* chalcopyrite BeGeP₂: DFT-HSE06 electronic contribution to the dielectric constant 9.09, refractive index (RI) 3.02, birefringence Δn 0.004, reflectance in the transparent region below the gap 0.252, electronic part of the polarisability (αel) 12.2 Å³ per formula unit
* Y2RuPdC in P4/mmm: DFT-r2SCAN (remark: metallic, and in good metals electrons carry most of the heat) bulk modulus divided by modulus of rigidity 2.40, speed of sound (longitudinal) 5.26 km s⁻¹, transverse wave speed cT 2.72 km s⁻¹, average sound speed v_avg 3.04 km s⁻¹, θD 341 K, minimum lattice thermal conductivity 0.84 W/m·K
* In₂CF₂ in P3̄m1, trigonal: r2SCAN+D3(BJ)-ATM formation energy from the elements -1.0 eV per atom
* LiScSnPbO₆ in R3, rhombohedral: DFT (LDA) calculated band-gap energy 1.7 eV
* InAl2 in P-3m1, -3% biaxial strain in the (0001) plane: DFT-r2SCAN length of lattice vector a 2.919 Å, length of lattice vector c 7.695 Å, D_calc 4.936 g cm⁻³, ⟨dNN⟩ 2.860 Å, shortest In–X distance (X in the first shell) 2.919 Å, maximum first-shell In–neighbour separation r_max 3.192 Å
* Ag₃PSe₄(010) on a copper gallium diselenide (101) substrate: r2SCAN+rVV10 W_sep 0.26 J/m^2, shortest distance across the interface 2.30 Å, interface dipole (ID) -0.29 eV
* Zn₃SnS₂Se₂ in Cmmm, orthorhombic: PET-MAD-S 1.6 (machine-learned potential) wavenumber of the lowest-lying optical phonon at the Brillouin zone centre (negative if imaginary) -116.0 1/cm
* ScHfZrN₃ in I4mm, tetragonal, (110) slab: DFT-r2SCAN surface energy σ 1.6 J/m^2
* USb₂O₆ in P3̄m1, trigonal: DD-RSH-CAM calculated band-gap energy 2.8 eV
* Ag5F2 in C2/m: DFT-r2SCAN imaginary part of the dielectric constant due to interband transitions at 3 eV 5.2, imaginary part of the dielectric constant due to interband transitions at 5 eV 3.4
* sillimanite (Al₂SiO₅): DFT-r2SCAN formation energy from the elements -3.2 eV per atom; vs measured: formation enthalpy = -2587.8 kJ/mol (sillimanite, 298 K)
* I-42d ZnGeP2(110) on I-42d ZnGeAs2(110): r2SCAN+rVV10 with dielectric-dependent hybrid r2SCAN band edges (remark: not checked against measurements) valence-band offset (film minus the substrate) -0.48 eV, conduction-band offset (film minus the substrate) 0.42 eV
* Ba2AuZn2 in C2/m: DFT-r2SCAN hyperbolic bandwidth 0.00 eV, absorptive part ε2 of the interband dielectric function averaged from 800 to 2500 nm 39
* SrMgSn in Pnma, (010) surface, 9.7 Å film: HSEsol surface ionization potential (IP) 3.2 eV
* Nb₂FeMn in Fm3̄m, cubic: MACE-MPA-0 (machine-learned potential) wavenumber of the lowest-lying optical phonon at the Brillouin zone centre (negative if imaginary) 184.0 1/cm
* Sr3CaBr8 in I4/mmm, +3% uniaxial strain along [001]: DFT-r2SCAN elastic strain energy 5.466 meV atom⁻¹, uniaxial normal stress (compression negative) 1.743 GPa
* Y₅Mg₂Ni₂ in Cmce, orthorhombic: DFT-r2SCAN imaginary part of the dielectric constant due to interband transitions at 3 eV 9.9, imaginary part of the dielectric constant due to interband transitions at 5 eV 4.0
* Nb₂RhIr₃ in Cmmm, orthorhombic: DFT-r2SCAN unscreened plasma frequency 4.05 eV, rms Fermi velocity ⟨v_F²⟩^(1/2) 4.36 ×10⁵ m/s, electrical resistivity times electron MFP 14.6 ×10⁻¹⁶ Ω m², minimum plasma energy ħω_p 3.07 eV, Drude plasma energy (maximum over directions) 4.96 eV, ρ0λ along the best axis 9.72 ×10⁻¹⁶ Ω m²
* Y₃N₂S in P3̄m1, trigonal: DFT-r2SCAN R(450 nm) 12 %, R(550 nm) 9 %, R(633 nm) 21 %, R(650 nm) 26 %
* TaRhCu₂ in I4̄m2, tetragonal: DFT-r2SCAN unscreened plasma frequency 2.55 eV, rms Fermi velocity ⟨v_F²⟩^(1/2) 2.44 ×10⁵ m/s, electrical resistivity times electron MFP 25.6 ×10⁻¹⁶ Ω m², minimum plasma energy ħω_p 1.53 eV, Drude plasma energy (maximum over directions) 2.93 eV, ρ0λ along the best axis 21.8 ×10⁻¹⁶ Ω m²
* RbPdRhF6 in Imma: DFT-r2SCAN Néel temperature TN 40 K, mean-field transition temperature TMF 56 K, paramagnetic Curie–Weiss temperature -10 K, energy span of the magnon dispersion 21 meV, maximum magnon velocity v_max 6.4 km s⁻¹, lowest spin-wave speed c_min 4.2 km s⁻¹
* MgScGa₆ in P4/mmm, tetragonal: DFT-PBEsol density of electronic states g(E) within roughly 0.2 eV on either side of the Fermi level 0.463 states/eV per atom
* TiIn₄N₅ in I4̄m2, tetragonal: DFT-HSE06 (remark: doubtful: a missing or small moment may come from starting with too little spin, or none) wavenumber of the lowest-lying optical phonon at the Brillouin zone centre (negative if imaginary) 74.55 1/cm
* Gd₄Co₃Ga₁₆ in P4/mmm, tetragonal: DFT-r2SCAN V/N 17 Å3/atom